Simulation summary

HSE06 run on B6PBi3Sb2 [No. 156], +2.4% uniaxial strain along [1-100] finished: calculated energy band gap = 0.4 eV
r2SCAN run on CaRhBi [No. 62] finished: wavelength of the reflectance dip = 590 nm, reflectivity at the dip = 34 %
r2SCAN+rVV10 run on C12H11NO3S2 [P21] finished: stiffness matrix element C46 = 1.1 GPa
r2SCAN run on Ag4SeS [No. 99] finished: static relative permittivity = 12
HSE06 run on LaCu3Al2 [No. 191] finished: lowest optical-branch frequency at the BZ center (negative for an imaginary mode) = 44.04 cm⁻¹
r2SCAN run on Y3Pd5Ga6 [No. 59] finished: worst-axis resistivity scaling figure of merit ρ0 × λ = 48.4 ×10⁻¹⁶ Ω m²
HSE06 run on PtAl4Si [P4/mmm] finished: heat of formation = -0.5 eV atom⁻¹
r2SCAN with spin–orbit coupling run on K2MoO2S2 [No. 15], electron carriers finished: 600 K Seebeck coefficient when doped to 1e+18 carriers per cubic centimeter = -686 μV K⁻¹, 600 K Seebeck coefficient when doped to 1e+19 carriers per cubic centimeter = -487 μV K⁻¹, 600 K Seebeck coefficient when doped to 1e+20 carriers per cubic centimeter = -289 μV K⁻¹, 600 K Seebeck coefficient when doped to 1e+21 carriers per cubic centimeter = -95 μV K⁻¹
HSE06 run on BaLa2TiO5 [No. 71] finished: calculated energy band gap = 0.1 eV
rVV10 run on SmPd2Al3 [No. 191] finished: heat of formation = -0.8 eV atom⁻¹
r2SCAN+rVV10 run on non-crystalline (Zr0.67Si0.33)O2 (remark: a learned potential made the glass) finished: mean Z*_O = -2.25 e, mean Z*_Si = 3.55 e, mean Z*_Zr = 4.96 e
r2SCAN with spin–orbit coupling run on Nb2MnPt3 [No. 65] finished: orbital moment per Nb atom (M ∥ c) = -0.008 μ_B
r2SCAN+rVV10 run on MgAl2Se4(0001) with a TiS2(0001) overlayer finished: work of separation (WoS) = 0.25 J/m2, shortest nearest-neighbor distance across the interface = 3.49 Å, potential step due to the interface dipole = 0.88 eV
the study of doping limits (r2SCAN+rVV10, against HSE06's band edges) run on 2-MnP4 finished: n-type dopability limit below the conduction-band minimum (CBM) = -0.43 eV, p-type pinning level E_pin − E_VBM = -0.90 eV
PBEsol+D3 run on Hg2Tl4SeTe [No. 10] finished: calculated energy band gap = 0.0 eV
r2SCAN+U shifted to the HSE06 gap run on CaCdUF8 [No. 119] finished: index of refraction at 589 nm for light polarized perpendicular to the c-axis = 1.55, refractive index along the c axis at 589 nm = 1.53